When Al3PAs2 (I-4m2) is calculated with PBEsol+D3(BJ), the conventional cell volume is 258.7 Å³ and the number of formula units Z is 2. When tetragonal NiRuZrSi2 (I-4m2) is calculated with HISS, the unit cell volume (Z = 2) is 141.6 Å³. When Ni3Sn2 (R-3m) is calculated with DFT-PBEsol, the volume of the unit cell (hexagonal axes) is 454.3 Å³ and the number of atoms in the cell is 30. When orthorhombic In2O (Imma) is calculated with DFT-r2SCAN, the volume of the conventional unit cell (12 atoms) is 231.8 Å³. We ran DFT (LDA) on tetragonal ordered Al0.8Ga0.2 (I4/m) and found that its conventional cell volume (10 atoms) is 160.4 Å³. When tetragonal Ca4CI4 (I4/mmm) is calculated with SevenNet-0 (machine-learned potential), the conventional cell volume is 531.2 Å³, the number of atoms in the cell is 18 and the volume per atom is 29.51 Å³. When orthorhombic Ga6PdRu5 (Immm) is calculated with PET-OMat-S (machine-learned potential), the conventional cell volume is 336.8 Å³ and the number of atoms in the cell is 24. When trigonal CV2 (P-3m1) is calculated with DFT-PBEsol, the cell volume V is 31.97 Å³ and the number of atoms in the cell is 3. When K2NaBiO4 (P2/c) is calculated with DFT-r2SCAN, the conventional cell volume is 247.5 Å³ and the number of formula units Z is 2. When orthorhombic TaSr2RbO5 (Immm) is calculated with optB88-vdW, the cell volume V (Z = 2) is 291.4 Å³. We ran DFT-r2SCAN on hexagonal SnPt2NiSb2 (P63/mmc) and found that its cell volume is 232.7 Å³, its number of formula units Z is 2 and its volume per atom is 19.39 Å³. We ran DFT-PBE on monoclinic Al2In4P3Sb3 (Cm) and found that its volume of the unit cell (Z = 2) is 692.6 Å³ and its volume per atom is 28.86 Å³.